Simulation summary

r2SCAN+rVV10 gives Ga2MgTe3Se in P1, no. 1 a hole mass 16° off [1−1−1] of 0.37 mₑ, a hole mass 18° off [110] of 0.92 mₑ and a hole mass 12° off [101] of 4.1 mₑ.
r²SCAN gives LaAsS3 in P2_1/m, no. 11 an effective mass of holes in the b direction of 0.37 mₑ, a m_h* (10° from a*) of 1.0 mₑ and a m* of holes at 10° from the c-axis of 4.1 mₑ.